cubic KHgF$_{3}$(100)/hexagonal magnesium telluride (10-10) stack
functional: r2SCAN+rVV10
work per unit area to separate the interface into two free surfaces: 1.94 J/m²
shortest nearest-neighbor distance across the interface: 1.88 Å
interface dipole: -1.07 eV

SnYZr (No. 129)
functional: GGA-PBEsol
weighted surface energy γ̄ (Wulff shape): 1.16 J/m²
largest {hkl} Wulff area fraction: 40 %
equilibrium morphology flatness: 1.66
elongation of the equilibrium crystal shape: 1
sphericity (Wulff construction): 0.88
E$_{form}$ (5 nm NP): -0.422 eV/atom

Na$_{3}$Np$_{2}$PuS$_{6}$ (No. 12)
functional: r²SCAN
electron band mass: 2.70 m₀

IrSc$_{6}$Sn$_{2}$ (No. 189)
functional: r²SCAN
absorption cross section per unit volume of a small sphere in water from 400 to 700 nm: 16 μm²/μm³
absorption cross section per unit volume of a small sphere in water from 700 to 1350 nm: 7.7 μm²/μm³

TlBa5I4 (I4/m)
functional: r²SCAN
volume: 45.0 Å³/atom

Ba$_{2}$OP$_{2}$Sr$_{2}$ (No. 139)
functional: HSE
high-frequency dielectric constant ε$_{∞}$: 6.51
refractive index: 2.55
birefringence: 0.138
reflectivity below the band gap: 0.191
α$_{e}$: 30.4 Å³ per formula unit

anosovite-type tantalum(V) nitride (001)/orthorhombic phosphorus(010) stack
functional: r2SCAN+rVV10
work per unit area to separate the interface into two free surfaces: 0.61 J/m²
shortest nearest-neighbor distance across the interface: 2.76 Å
interface dipole: 0.54 eV

ordered Cs$_{0.5}$Rb$_{0.5}$ZnBi (No. 164)
functional: GGA-PBEsol
softest optical mode frequency at q = 0 (negative if unstable): 31.46 cm⁻¹

Bi8Te3 (R-3m)
functional: HSE06 with spin-orbit coupling
SOC-included electronic gap at the HSE06 level: 0.00 eV
topological bandgap E$_{g}$,topo (HSE06): 0.00 eV

AcCs$_{3}$Se$_{6}$U$_{2}$ (No. 12)
functional: r2SCAN+rVV10 shifted to the HSE06 gap
zero-frequency electronic refractive index: 2.50
high-frequency dielectric constant ε$_{∞}$: 6.23
real refractive index (589 nm): 2.03
long-wavelength refractive-index anisotropy: 0.445
Δn at 589 nm: 0.362
photon energy at which the direct absorption coefficient reaches 1 μm⁻¹: 1.09 eV

Cs2LaCeS4 (P-3m1)
functional: r2SCAN+rVV10
volume: 31.8 Å³/atom

ordered Mg$_{0.5}$Zn$_{0.5}$S (No. 33), under biaxial strain of +1% in the (001) plane
functional: AM05
computed energy gap: 2.76 eV